formula & symmetry & method & result \\
\hline
monoclinic In$_{2}$SnSe$_{4}$ & C2/m, monoclinic & PBEsol & shear modulus (Hill average) 19.49 GPa; Young's modulus (Hill average) 50.73 GPa; Poisson's ratio (Hill average) 0.302; longitudinal speed of sound in a polycrystal 3.409 km/s; transverse speed of sound in a polycrystal 1.817 km/s; elastic Debye temperature 202.2 K \\
monoclinic PtAg$_{3}$ & C2/m, monoclinic & r2SCAN+SOC & density of states within about 0.2 eV of the Fermi level 0.348 states/eV per atom; mean Fermi velocity 7.940 10⁵ m/s \\
CoPd2Ag & P4/mmm & r2SCAN & permittivity at 633 nm (ε1) -15; permittivity at 633 nm (ε2) 20 \\
MgNiRuIn & F-43m & r2SCAN & plasma frequency 4.94 eV; rms Fermi velocity 5.69 ×10⁵ m/s; resistivity times mean free path 12.1 ×10⁻¹⁶ Ω m² \\
tetragonal Ba$_{4}$Bi$_{2}$O & I4mm, tetragonal & HSE06 + SOC & undoped Seebeck coefficient (a, 300 K) 130 μV/K; undoped Seebeck coefficient (a, 600 K) 88 μV/K; undoped Seebeck coefficient (a, 900 K) 62 μV/K; undoped Seebeck coefficient (c, 300 K) -452 μV/K; undoped Seebeck coefficient (c, 600 K) -372 μV/K; undoped Seebeck coefficient (c, 900 K) -319 μV/K \\
monoclinic Ba$_{4}$Ag$_{2}$Au & C2/m, monoclinic & r2SCAN & elastic constant (C46) 2.7 GPa \\
tetragonal AlInP$_{2}$ (112) [zincblende (110)]/tetragonal copper indium diselenide (110), coincidence cell 2 & - & r2SCAN+rVV10 & work of separation 1.49 J/m²; shortest distance across 2.23 Å; interface dipole -0.02 eV \\
orthorhombic Ba$_{4}$Fe$_{2}$PtO$_{10}$ & Cmce, orthorhombic & r2SCAN + SOC & spin magnetisation 0.37 T \\